Computed values

Li3VO4 [I-42m]; r²SCAN+D3(BJ); mean electronic relative permittivity: 3.083; long-wavelength refractive index (mean over directions): 1.756; birefringence (extraordinary less ordinary index): -0.002
bixbyite In$_{2}$O$_{3}$ [Ia$\bar{3}$], +2.4% (001) biaxial strain; GGA-PBEsol (remark: doubtful); mean electronic relative permittivity: 5.079; long-wavelength refractive index (mean over directions): 2.254; vs experimental value: unstrained In2O3 (Ia-3): electronic permittivity 4.5, refractive index 2.043 (single crystal, at 800 nm)
Li2CdSiSeTe3 [Cm]; GGA-PBEsol (remark: doubtful); mean electronic relative permittivity: 7.215; long-wavelength refractive index (mean over directions): 2.686
orthorhombic InAl$_{2}$As$_{3}$ [Imm2], uniaxial strain ε = +1% along [001]; GGA-PBEsol (remark: doubtful); mean electronic relative permittivity: 11.00; long-wavelength refractive index (mean over directions): 3.317
tetragonal LiBSe$_{2}$ [I$\bar{4}$2d]; EV93; mean electronic relative permittivity: 5.909; long-wavelength refractive index (mean over directions): 2.431
epsilon-Bi$_{2}$O$_{3}$ [Pccn]; r²SCAN+D3(BJ); mean electronic relative permittivity: 5.129; long-wavelength refractive index (mean over directions): 2.265; vs experimental value: Bi2O3 (monoclinic, P21/c): refractive index 2.45 (at 589 nm, only one index listed)
rhombohedral CaSc$_{2}$TiO$_{6}$ [R3]; r²SCAN+D3(BJ)-ATM; mean electronic relative permittivity: 4.494; long-wavelength refractive index (mean over directions): 2.120; birefringence (extraordinary less ordinary index): -0.075
monoclinic BaSr$_{2}$CaSe$_{2}$S$_{2}$ [P2/m]; GGA-PBEsol; mean electronic relative permittivity: 5.289; long-wavelength refractive index (mean over directions): 2.300